Simulation summary

monoclinic Ta₂WVC₂ in Pm, monoclinic by r²SCAN -> average distance from the V site to its 3 nearest neighbors 2.052 Å